* YbGeAsCl (R3m): rev-vdW-DF2 cell volume V (hexagonal axes) 302.9 Å³, number of atoms in the cell 12, volume per atom 25.24 Å³
* Mn2PtPd (P4/mmm): SevenNet-0 (machine-learned potential) (remark: not the ground state) cell volume V 60.83 Å³, number of formula units Z 1